Computed values

crystal	space group	system	theory	remark	result	lab value
Ca$_{4}$SnBi$_{2}$	#12	-	r2SCAN+rVV10	-	imaginary part of the interband dielectric function at 3 eV 12; imaginary part of the interband dielectric function at 5 eV 6.0	-
AgC$_{6}$F$_{5}$	#63	strained +1.12% in shear between [001] and [100]	HSE06+D3	-	electron band mass 1.47 m0	-
Ag$_{2}$AsOF$_{5}$	#44	-	r²SCAN	-	refractive index for polarisation parallel to the a-axis 1.514; refractive index n$_{b}$ (E ∥ b) 1.553; refractive index for polarisation parallel to the c-axis 1.554	-
K$_{3}$PdH$_{3}$	#136	-	r2SCAN shifted to the HSE06 gap	-	ordinary refractive index at 589 nm 2.10; real part of the refractive index for E ∥ c at 589 nm 2.25	-
Tl$_{2}$CuHgI$_{6}$	#12	-	r2SCAN+rVV10	-	magnetization M 0.0 Bohr magnetons per atom	-
Sr$_{5}$P$_{4}$	#64	-	r2SCAN+rVV10	-	average self-force constant of Sr 75 N/m; average self-force constant of P 89 N/m	-
NbSiTe	#129	-	r2SCAN+rVV10	-	occupied Te 5p band center relative to the Fermi level -3.49 eV	-
amorphous Si90Zr10 oxynitride with 76% N	-	-	r2SCAN+rVV10	a learned potential made the glass; this method failed its lab check; its conductivities tend to be low	AF thermal conductivity at room temperature 1.16 W/m-K; thermal diffusivity D at room temperature 0.561 mm²/s	-
zincblende CuCl	#216	-	r2SCAN+rVV10	-	computed E$_{g}$ 0.9 eV	band gap = 3.31 eV
CaRh$_{2}$Si$_{2}$	#139	p-type carriers	HSE06 + spin-orbit coupling	-	peak τ-scaled power factor σS²/τ at room temperature 0.032 ×10¹⁰ W/(m K² s); peak τ-scaled power factor σS²/τ at 600 K 0.14 ×10¹⁰ W/(m K² s); peak τ-scaled power factor σS²/τ at 900 K 0.33 ×10¹⁰ W/(m K² s)	-
Mn2ZrSnO6	R3	-	r2SCAN+U	-	closest Sn–O contact distance 2.04 Å; closest Zr–O contact distance 2.06 Å; closest Mn–O contact distance 2.11 Å	-
Mg$_{2}$PtZn	#63	-	r²SCAN	-	electric field gradient V$_{zz}$ at Mg -1.75 ×10²¹ V/m²; asymmetry parameter η of the Mg EFG tensor 0.98; absolute value of eQV_zz/h at the magnesium nucleus 8.43 MHz; highest zero-field quadrupole resonance frequency of the Mg nuclei 2.24 MHz; electric field gradient V$_{zz}$ at Zn -10.6 ×10²¹ V/m²; asymmetry parameter η of the Zn EFG tensor 0.56	-